DFT results

[Boltzmann equation in PET-MAD, on a structure that the potential relaxed and DFT didn't] sodium yttrium fluoride (NaYF₄) (space group P4/nbm, No. 125), temperature: 300: off-diagonal share of the lattice thermal conductivity at 300 K in an MLIP-based BTE calculation = 15.00 %, τ_4ph⁻¹/τ_tot⁻¹ for heat-carrying phonons at T = 300 K (machine-learned potential, Boltzmann equation) = 17.0 %, Λ50 at 300 K (phonon BTE, MLIP) = 4.9 nm, aa component of the lattice thermal conductivity tensor at 300 K (phonon Boltzmann equation, ML interatomic potential) = 4.21 W m⁻¹ K⁻¹, lattice contribution to the thermal conductivity along b at 300 K (Boltzmann transport, ML interatomic potential) = 4.21 W m⁻¹ K⁻¹, c-axis κ_lat at 300 K from Boltzmann transport with a machine-learned force field = 1.48 W m⁻¹ K⁻¹
[Boltzmann equation in PET-MAD, on a structure that the potential relaxed and DFT didn't] zinc oxide (ZnO) (space group F4̄3m, No. 216), temperature: 300: off-diagonal share of the lattice thermal conductivity at 300 K in an MLIP-based BTE calculation = 1.49 %, τ_4ph⁻¹/τ_tot⁻¹ for heat-carrying phonons at T = 300 K (machine-learned potential, Boltzmann equation) = 15.2 %, Λ50 at 300 K (phonon BTE, MLIP) = 144.4 nm, aa component of the lattice thermal conductivity tensor at 300 K (phonon Boltzmann equation, ML interatomic potential) = 65.09 W m⁻¹ K⁻¹, lattice contribution to the thermal conductivity along b at 300 K (Boltzmann transport, ML interatomic potential) = 65.09 W m⁻¹ K⁻¹, c-axis κ_lat at 300 K from Boltzmann transport with a machine-learned force field = 65.09 W m⁻¹ K⁻¹; vs measured: ZnO (P63mc): thermal conductivity 54 W/(m K) (single crystal, along c, 300 K); ZnO (wurtzite, P63mc): thermal conductivity 60 W/(m K) (in the basal plane)
[Boltzmann equation in PET-MAD, on a structure that the potential relaxed and DFT didn't] HfO2 (space group I41/amd), temperature: 300, grain: 20: off-diagonal share of the lattice thermal conductivity at 300 K in an MLIP-based BTE calculation = 2.00 %, τ_4ph⁻¹/τ_tot⁻¹ for heat-carrying phonons at T = 300 K (machine-learned potential, Boltzmann equation) = 9.0 %, Λ50 at 300 K (phonon BTE, MLIP) = 29.3 nm, aa component of the lattice thermal conductivity tensor at 300 K (phonon Boltzmann equation, ML interatomic potential) = 16.22 W m⁻¹ K⁻¹, lattice contribution to the thermal conductivity along b at 300 K (Boltzmann transport, ML interatomic potential) = 16.22 W m⁻¹ K⁻¹, c-axis κ_lat at 300 K from Boltzmann transport with a machine-learned force field = 7.87 W m⁻¹ K⁻¹; vs measured: HfO2 (monoclinic, P21/c): thermal conductivity 1.14 W/(m K); HfO2 (phase not stated): thermal conductivity 1.73 W/(m K) (ceramic)
[Boltzmann equation in PET-MAD, on a structure that the potential relaxed and DFT didn't] Cu2MgO3 (space group Pmmn), temperature: 300: off-diagonal share of the lattice thermal conductivity at 300 K in an MLIP-based BTE calculation = 3.15 %, τ_4ph⁻¹/τ_tot⁻¹ for heat-carrying phonons at T = 300 K (machine-learned potential, Boltzmann equation) = 8.1 %, Λ50 at 300 K (phonon BTE, MLIP) = 54.1 nm, aa component of the lattice thermal conductivity tensor at 300 K (phonon Boltzmann equation, ML interatomic potential) = 11.32 W m⁻¹ K⁻¹, lattice contribution to the thermal conductivity along b at 300 K (Boltzmann transport, ML interatomic potential) = 19.67 W m⁻¹ K⁻¹, c-axis κ_lat at 300 K from Boltzmann transport with a machine-learned force field = 10.73 W m⁻¹ K⁻¹